{"formula": "BaCa5Zn6", "sg": "Cmmm", "xc": "DFT-r2SCAN", "⟨q_Bader⟩(Ba) [e]": 0.96, "⟨q_Bader⟩(Ca) [e]": 1.29, "⟨q_Bader⟩(Zn) [e]": -1.24}